First-principles data

crystal	space group	theory	result
Ga2SbAs	Imm2, no. 44	MACE-MPA-0 (machine-learned potential)	cell volume 919.0 Å³; number of atoms in the cell 32
AgCuH2O2	P-4m2, no. 115	GGA-PBE	cell volume (6 atoms) 62.24 Å³; volume per atom 10.37 Å³
Mg2VSe4F	Pnnm	r2SCAN+rVV10	cell volume 798.1 Å³; number of atoms in the cell 32
manganese sulfide Mn3S4	C2/m, no. 12	r2SCAN+rVV10	cell volume 280.3 Å³; number of atoms in the cell 14; volume per atom 20.02 Å³
intermetallic Sr2Zn3Al	Cm, no. 8	GGA-PBEsol	cell volume 277.7 Å³; number of formula units Z 2
erbium indium nitride Er3InN	Pm-3m, no. 221	HSE	cell volume (Z = 1) 107.4 Å³
Ba8Si3GeO16	Pm, no. 6	r2SCAN+rVV10	cell volume 446.7 Å³; number of atoms in the cell 28; volume per atom 15.95 Å³
NaCl-type InAs	-	GFN1-xTB (tight binding)	cell volume 155.9 Å³; number of atoms in the cell 8
C14H14N4O6	P-1, no. 2	r2SCAN+D3(BJ)-ATM	cell volume 332.8 Å³; number of formula units Z 1; volume per atom 8.757 Å³
BaSrPdSi	R3m	optB86b-vdW	cell volume (hexagonal axes, Z = 3) 409.8 Å³
Cr2S2Br	Pnma	r²SCAN	cell volume 401.6 Å³; number of atoms in the cell 20
BaHgO2	P63/mmc	MACE-MPA-0 (machine-learned potential)	cell volume (Z = 2) 198.2 Å³
manganese gallium oxide Mn2GaO4	Imma, no. 74	r2SCAN+U	cell volume (Z = 4) 308.6 Å³; volume per atom 11.02 Å³
erbium tin germanide ErSnGe	Cmcm, no. 63	MACE-MPA-0 (machine-learned potential)	cell volume (Z = 4) 283.0 Å³
Al2PAs	R3m, no. 160	PET-OMat-S+D3(BJ) (machine-learned potential)	cell volume (hexagonal axes) 257.6 Å³; number of formula units Z 3
molybdenum rhenium telluride MoReTe4	P-6m2, no. 187	rev-vdW-DF2	cell volume (Z = 1) 157.2 Å³
Cs12K3Au4	Im-3m	revTPSS	cell volume 3073 Å³; number of atoms in the cell 38
SrAl2GaGe	Imm2	PET-MAD-S 1.6 (machine-learned potential)	cell volume 217.7 Å³; number of atoms in the cell 10
CsBa2PCl2	P-6m2, no. 187	PET-OMat-S (machine-learned potential)	cell volume (Z = 1) 230.5 Å³
Y2In2SeS5	Cm, no. 8	rVV10	cell volume 530.1 Å³; number of formula units Z 2
lanthanum aluminum germanide LaAl2Ge2	P-3m1, no. 164	GGA-PBE	cell volume (5 atoms) 114.6 Å³
intermetallic Sc6Co5Rh	Cmmm, no. 65	r²SCAN	cell volume (24 atoms) 376.6 Å³
Ti2GeO6	P-31m	r²SCAN	cell volume (Z = 1) 87.75 Å³
ThMgPN	P4/nmm, no. 129	HSE	cell volume (8 atoms) 153.3 Å³